Computed values

According to r2SCAN meta-GGA, YPb3 in Pm-3m, cubic has a cell volume (Z = 1) of 114.9 Å³ and a volume per atom of 28.72 Å³. At the DFT (PBEsol) level, Hf2MoAu in P4/mmm, tetragonal shows a cell volume V (Z = 1) of 73.09 Å³.